Simulation summary

tetragonal CaLa2Te4 (space group No. 122) by r²SCAN shifted to the HSE06 gap + spin-orbit coupling => static refractive index n(0) 3.07, ε_∞ 9.41, refractive index at a wavelength of 589 nm 3.75, Δn (long-wavelength limit) 0.033, optical birefringence at 589 nm 0.051, photon energy at which the direct absorption coefficient reaches 1 μm⁻¹ 1.85 eV
amorphous Ta87La7Hf6 oxide by r²SCAN+rVV10 (remark: a learned potential made the glass; this method failed its lab check; its conductivities tend to be low) => κ_AF at 100 K 0.357 W m⁻¹ K⁻¹, κ_AF at 150 K 0.477 W m⁻¹ K⁻¹, κ_AF at 200 K 0.564 W m⁻¹ K⁻¹, κ_AF at 250 K 0.627 W m⁻¹ K⁻¹, κ_AF at 400 K 0.737 W m⁻¹ K⁻¹, κ_AF at 500 K 0.774 W m⁻¹ K⁻¹
monoclinic MgI2·2H2O (space group No. 12) by r²SCAN+rVV10 => theoretical energy band gap 4.42 eV
monoclinic LaCuTe2 (0 1 1) (space group No. 14) by r²SCAN+rVV10 => surface energy 0.48 J/m2
Ca3Ga2O6 (space group I4/mmm) by G₀W₀@r²SCAN => theoretical minimum direct G0W0 band gap without excitonic effects 4.89 eV
trigonal Cd2PbSe2Te (space group No. 156), on the lattice of Cd2HgSe2Te by HSEsol => theoretical energy band gap 1.07 eV
Cd3Hg3Se5Te (space group P3m1) by PBEsol => B_0 50 GPa
ordered Hf0.5Zr0.5O2 (0 0 1) (space group No. 88), outermost layer 2 O, subsurface HfZr by r2SCAN => surface energy 1.43 J/m2
monoclinic Ca8Ag2Ga (space group No. 8) by r2SCAN => total magnetic moment per atom 0.00 μB/atom
monoclinic PtInF7 (space group No. 14) by r2SCAN => formation enthalpy -2.07 eV/atom
LaB6(111) (Pm-3m) grown on SrHg(111) (Pm-3m) by r²SCAN+rVV10 => interface separation energy 1.48 J/m2, minimum interfacial distance 2.87 angstrom, contact potential difference Φ(LaB6) − Φ(SrHg) 1.55 eV
InBN2 (space group P3m1) by HSE06 => theoretical direct band gap 1.918 eV
α-AgSbS2 (space group C2/c) by r²SCAN shifted to the HSE06 gap => static refractive index n(0) 2.85, ε_∞ 8.15, refractive index at a wavelength of 589 nm 3.27, Δn (long-wavelength limit) 0.243, optical birefringence at 589 nm 0.480, photon energy at which the direct absorption coefficient reaches 1 μm⁻¹ 2.31 eV [experiment: size of the birefringence = 0.45 (miargyrite, at 589 nm)]
tetragonal V2Sn (1 0 1) (space group No. 139), 6.1 Å film by LDA => work function Φ 3.97 eV
triclinic Fe7O8 (space group No. 2) by r²SCAN+U => net moment per magnetic atom from an unconstrained noncollinear calculation 0.00 μ_B
HfVNi2Cu2Al2 (space group P-4m2) by r2SCAN => density of states at the Fermi level 0.29 per eV per atom
tetragonal Fe4Ir2GaSn (space group No. 115) by PBEsol+DMFT => highest long-lived on-site d-electron moment in the paramagnetic (PM) phase 2.648 μ_B, maximum equal-time d-shell moment 2.826 μ_B
tetragonal WPd6Ga (space group No. 123) by r2SCAN => single-crystal elastic constant C11 284 GPa, single-crystal elastic constant C12 163 GPa, single-crystal elastic constant C13 159 GPa, single-crystal elastic constant C33 275 GPa, single-crystal elastic constant C44 92.8 GPa, single-crystal elastic constant C66 108 GPa
orthorhombic Zr2Al3 (space group No. 43) by r2SCAN => ρλ product along the least favorable axis 29.2 ×10⁻¹⁶ Ω m²
triclinic NaLiCO3 (0 1 1) (space group No. 1), outermost layer Na, subsurface O, from the bulk band edges by HSE06 => CBM depth below vacuum -0.64 eV
TiMo3N4 (space group P63/mmc) by MS-PBEl => density of states N(E) averaged over approximately E_F ± 0.4 eV 0.444 states/eV per atom
orthorhombic ordered Sr0.5Ca0.5PtSn2 (space group No. 38) by r2SCAN => density of states at the Fermi level 0.29 per eV per atom
RhNiCu3Al5 (space group P4mm) by r2SCAN => average volume per atom 12.7 Å^3/atom
V2AlB6 (space group P6/mmm) by r2SCAN => density of states at the Fermi level 0.24 per eV per atom